Simulation summary

According to DFT-r2SCAN, Ca3Al4Si4 (Immm, no. 71) has a total spin moment of 0.00 μB per formula unit. According to DFT-r2SCAN, Rb2PtS2 (Immm, no. 71) has a total spin moment of 0.00 μB per formula unit. According to LAK, CeB2C2 (P4/mbm) (remark: other calculations of this phase find no net moment) has a total spin moment per formula unit of 1.07 μB. At the r2SCAN+U level, Zn2Co3O8 (P-1, no. 2) shows a total magnetic moment of 0.00 μB per formula unit. According to r2SCAN+D3(BJ), VN4 (P-1) (remark: not the ground state) has a total magnetic moment of 2.19 μB per formula unit. At the DFT-PBE level, Rb3P (P63/mmc) shows a magnetic moment of 0.00 μB per formula unit. At the DFT-r2SCAN level, SrIn2As2 (P63/mmc, no. 194) shows a net moment of 0.00 μB/formula unit. According to LDA (VWN), Sr2ZrRuO6 (C2/m, no. 12) (remark: another spin order may be lower) has a magnetic moment per formula unit of 1.99 μB. According to BLYP, monoclinic CuF2 (P21/c) (remark: in its own antiferromagnetic order) has a total magnetic moment of 0.00 μB per formula unit. At the r2SCAN+rVV10 level, In3GaP4 (P-43m, no. 215) shows a total spin moment per formula unit of 0.00 μB. According to DFT-r2SCAN, Hf2NbCo (P4/mmm, no. 123) has a total spin moment of 0.8 μB per formula unit. According to HSEsol, Ga7Re(BF4)8 (P1, no. 1) (remark: the magnetic order is undecided) has a total spin moment of 6.00 μB per formula unit.